Simulation summary

crystal & symmetry & case & method & result \\
\hline
MgMnHg₂ & Fm3̄m, cubic & double counting: fixed, kelvin: 600 & PBEsol+DMFT at 600 K with a fixed double counting, paramagnetic & paramagnet's gap by DMFT 0.0 eV; paramagnet's largest lasting local moment along one axis by DMFT 3.6 μB; largest instantaneous local moment along one axis by DMFT 3.66 μB \\
Mn₈Al₇Si₉ & P4mm, tetragonal & double counting: fixed, kelvin: 600 & PBEsol+DMFT at 600 K with a fixed double counting, paramagnetic & paramagnet's gap by DMFT 0.0 eV; mass enhancement by DMFT 1.4; electronic heat capacity coefficient γ by DMFT, per formula unit 29.5 mJ/(mol K²); paramagnet's largest lasting local moment along one axis by DMFT 0.3 μB; largest instantaneous local moment along one axis by DMFT 1.78 μB \\
YNi₃ & R3̄m, rhombohedral & double counting: fixed, kelvin: 600 & PBEsol+DMFT at 600 K with a fixed double counting, paramagnetic & paramagnet's gap by DMFT 0.0 eV; mass enhancement by DMFT 1.6; electronic heat capacity coefficient γ by DMFT, per formula unit 18.2 mJ/(mol K²); paramagnet's largest lasting local moment along one axis by DMFT 0.1 μB; largest instantaneous local moment along one axis by DMFT 1.02 μB \\
scacchite (MnCl2) & R-3m & u: 5.8, double counting: following, kelvin: 600 & PBEsol+DMFT at 600 K with U = 5.8 eV, paramagnetic & paramagnet's gap by DMFT 5.3 eV; paramagnet's largest lasting local moment along one axis by DMFT 4.9 μB; largest instantaneous local moment along one axis by DMFT 4.87 μB \\
Mn₉Be₅Si₁₃ & I4mm, tetragonal & double counting: fixed, kelvin: 600 & PBEsol+DMFT at 600 K with a fixed double counting, paramagnetic & paramagnet's gap by DMFT 0.0 eV; mass enhancement by DMFT 1.3; electronic heat capacity coefficient γ by DMFT, per formula unit 28.4 mJ/(mol K²); paramagnet's largest lasting local moment along one axis by DMFT 0.2 μB; largest instantaneous local moment along one axis by DMFT 1.74 μB \\
LiVOF & P4/mmm & double counting: following, kelvin: 600 & PBEsol+DMFT at 600 K, paramagnetic & paramagnet's gap by DMFT 2.9 eV; paramagnet's largest lasting local moment along one axis by DMFT 2.9 μB; largest instantaneous local moment along one axis by DMFT 2.98 μB \\
TlCuMnS₂ & Cccm, orthorhombic & double counting: following, kelvin: 600 & PBEsol+DMFT at 600 K, paramagnetic & paramagnet's gap by DMFT 1.2 eV; paramagnet's largest lasting local moment along one axis by DMFT 4.6 μB; largest instantaneous local moment along one axis by DMFT 4.66 μB \\
CsNbBr₃ & P6₃/mmc, hexagonal & u: 3.7, double counting: following, kelvin: 600 & PBEsol+DMFT at 600 K with U = 3.7 eV, paramagnetic & paramagnet's gap by DMFT 0.0 eV; paramagnet's largest lasting local moment along one axis by DMFT 2.1 μB; largest instantaneous local moment along one axis by DMFT 2.45 μB \\